Compound & Symmetry & Case & Method & Superconducting temperature by isotropic Eliashberg theory in r2SCAN, with any correction for spin-orbit coupling [K] & Superconducting temperature by anisotropic Eliashberg theory in r2SCAN, with any correction for spin-orbit coupling [K] & Electron-phonon coupling λ in r2SCAN, with any correction for spin-orbit coupling & Logarithmic mean energy of the phonons that couple in r2SCAN, with any correction for spin-orbit coupling [meV] & Sommerfeld coefficient γ in r2SCAN, with any correction for spin-orbit coupling [mJ/(mol K²)] & Product of λ and the phonons' mean square energy [meV²] \\
\hline
tetragonal TiPd5Au2 & No. 123 & spin-orbit: if heavy & Eliashberg theory (on r2SCAN's linear response, with PBEsol's spin-orbit correction) & 0.0 & 0.0 & 0.21 & 13.0 & 11.30 & 53 \\